formula  symmetry  system  method  remark  result  experimental value
Ca3In2Cl8  C2/m  -  HSE06  -  theoretical minimum direct energy gap 4.75 eV; theoretical energy gap including spin-orbit interaction 4.69 eV  -
(O2)ZrF5  Cmmm, orthorhombic  -  r²SCAN+rVV10  -  theoretical minimum direct energy gap 0.25 eV  -
MgCrSi4O10  P4/ncc, tetragonal  -  HSE06  -  theoretical minimum direct energy gap 4.63 eV  -
SiSe2  I4/mcm  -  GW (G₀W₀@r²SCAN)  -  theoretical minimum direct energy gap 3.40 eV; VBM quasiparticle weight Z 0.78; quasiparticle weight at the conduction band minimum 0.80; theoretical energy gap including spin-orbit interaction 3.40 eV; theoretical smallest direct gap including spin–orbit coupling (SOC) 3.40 eV  SiSe2 (phase not stated): band gap 2.4 eV
Bi4GeSe7  P-3m1, trigonal  -  HSE06  -  theoretical minimum direct energy gap 0.73 eV  -
LaY3O6  P1, triclinic  spin polarisation off  r²SCAN+rVV10  -  theoretical minimum direct energy gap 2.12 eV  -
LiCa2CeTe4  P2/m, monoclinic  -  r²SCAN+rVV10  -  theoretical minimum direct energy gap 0.75 eV  -
Ra2Al2O5  Ima2, orthorhombic  -  HSE06  -  theoretical minimum direct energy gap 3.99 eV; theoretical energy gap including spin-orbit interaction 3.87 eV; theoretical smallest direct gap including spin–orbit coupling (SOC) 3.87 eV  -
huntite-type gadolinium ferroborate  -  -  r²SCAN+U  -  theoretical minimum direct energy gap 2.69 eV  -
ordered MgSn0.5Ge0.5P2  I-4, tetragonal  -  HSE06  -  theoretical minimum direct energy gap 2.27 eV; crystal density 3.22 g/cm³; energy above the convex hull of competing phases 6 meV per atom  -
SrCrAtO6  P312, trigonal  -  HSE06  -  theoretical minimum direct energy gap 1.35 eV; theoretical energy gap including spin-orbit interaction 1.30 eV  -
Cs4HfTe4  I-42m, tetragonal  -  HSE06  -  theoretical minimum direct energy gap 3.10 eV; theoretical energy gap including spin-orbit interaction 2.92 eV; theoretical smallest direct gap including spin–orbit coupling (SOC) 2.92 eV  -
LaPSe4  I41/acd  -  HSE06  -  theoretical minimum direct energy gap 2.56 eV; crystal density 4.65 g/cm³; energy above the convex hull of competing phases -64 meV per atom  -
Zn7Ga14Ge10N32  Pm  -  HSE06  -  theoretical minimum direct energy gap 2.86 eV  -
Li2Mn(HPO4)(PO4)  P21, monoclinic  -  HSE06  -  theoretical minimum direct energy gap 3.42 eV  -
wurtzite indium monoantimonide  -  -  GW (G₀W₀@HSE06)  -  theoretical minimum direct energy gap 0.39 eV; VBM quasiparticle weight Z 0.75; quasiparticle weight at the conduction band minimum 0.76  InSb (zincblende, F-43m): band gap 0.17 eV (300 K)
TlHIF7  P-1, triclinic  -  HSE06  -  theoretical minimum direct energy gap 5.81 eV; theoretical energy gap including spin-orbit interaction 5.42 eV; theoretical smallest direct gap including spin–orbit coupling (SOC) 5.45 eV  -
VTc2O8  C2/m  -  HSE06  -  theoretical minimum direct energy gap 1.01 eV  -
ZnNiF4  C2/c, monoclinic  -  HSE06  -  theoretical minimum direct energy gap 5.82 eV  -
Ba5O4(OH)2  P-3m1, trigonal  -  r²SCAN+rVV10  -  theoretical minimum direct energy gap 2.65 eV  -
C14H32MgN10O16  P-1, triclinic  -  HSE06  -  theoretical minimum direct energy gap 3.32 eV; theoretical energy gap including spin-orbit interaction 3.32 eV  -
SrCdAsF  P4/nmm, tetragonal  -  r2SCAN  -  theoretical minimum direct energy gap 1.38 eV  -
NaErCl4  P2/c, monoclinic  -  HSE06  4f levels left out  theoretical minimum direct energy gap 6.35 eV  -
Cs3NaIrO6  R-3c, rhombohedral  -  HSE06  -  theoretical minimum direct energy gap 1.36 eV  -